Simulation summary

When La3Ni2Ga4 [C2/m] is calculated with r2SCAN, the EFG V_zz (Ni) is 8.73 ×10²¹ V/m², the Ni-site field-gradient asymmetry parameter is 0.07, the absolute value of eQV_zz/h at the nickel nucleus is 34.2 MHz and the Ni NQR frequency ν_NQR (highest line) is 17.1 MHz.
We ran r2SCAN on Sc3Pd2Zn3 [P-62m] and found that its cell volume per atom is 18 A^3/atom.
When NaGd2Al3Si2O12 [#142] is calculated with r²SCAN+U, at the ground state's structure, the estimated depth of the Ce³⁺ 5d level below the conduction band edge is 0.68 eV.
When Sr2Zn3CdO6 [#5] is calculated with r²SCAN+D3(BJ) (remark: doubtful), the m_h* (harmonic average over directions) is 1.101 m₀.
When 2H-YCuO2 (-0.8% (10-10) biaxial strain) is calculated with PET-OMat-S (machine-learned potential), the total energy per atom referenced to zero strain is 1.719 meV/atom and the average in-plane normal stress (+ tensile, − compressive) is -2.229 GPa.
We ran r²SCAN+rVV10 on glassy Hf0.5La0.34Al0.16OxNy (N/(N+O) = 0.21) (remark: a learned potential made the glass; this method failed its lab check; its conductivities tend to be low) and found that its Allen–Feldman κ at 100 K is 0.387 W/m-K, its Allen–Feldman κ at 150 K is 0.521 W/m-K, its Allen–Feldman κ at 200 K is 0.621 W/m-K, its Allen–Feldman κ at 250 K is 0.693 W/m-K, its Allen–Feldman κ at 400 K is 0.808 W/m-K and its Allen–Feldman κ at 500 K is 0.844 W/m-K.
When elpasolite Cs2NaLaCl6 [Fm-3m] is calculated with r²SCAN+rVV10, the valence-band separation E_v1 − E_v2 is 0.00 eV.
When Hf6InSn [P4/mmm] is calculated with r2SCAN, the mean Hf Bader volume is 19.6 Å^3, the mean In Bader volume is 26.4 Å^3 and the mean Sn Bader volume is 28.1 Å^3.
We ran MS2 on H3PO4 [P21/c] and found that its unit-cell edge length a is 5.892 Å, its b-axis length is 4.825 Å, its unit-cell parameter c is 12.057 Å and its lattice angle β is 96.77 deg.
When orthorhombic SrSn(001) grown on tetragonal Ba2PbO4(112) is calculated with r²SCAN+rVV10 (remark: this method failed a lab check: work of separation), the work per unit area to separate the interface into two free surfaces is 2.16 J/m².
When Cu2PuBr8 [#12] is calculated with r²SCAN+U+rVV10, the net magnetization is 0.4 μB per atom.
We ran r2SCAN on TiW2Re [#216] and found that its K_0 is 285 GPa.